DFT results

[r2SCAN] tetragonal Ba2MgZn4Si3 (P-4m2): ωp = 3.27 eV, root mean square (RMS) electron velocity on the Fermi surface = 5.68 ×10⁵ m/s, interconnect figure of merit ρλ = 28.1 ×10⁻¹⁶ Ω m², smallest intraband plasma frequency = 1.88 eV, maximum plasma frequency = 3.77 eV, product of bulk resistivity and mean free path (ρ0λ) along the optimal axis = 21.5 ×10⁻¹⁶ Ω m²